Calculated properties

CuRb<sub>3</sub>O<sub>2</sub> in P4<sub>1</sub>2<sub>1</sub>2, temperature: 300 by Boltzmann equation in PET-MAD, on a structure that the potential relaxed and DFT didn't -> average phonon linewidth as a percentage of frequency at room temperature from a BTE calculation with a machine learning potential (MLP) 20.39 %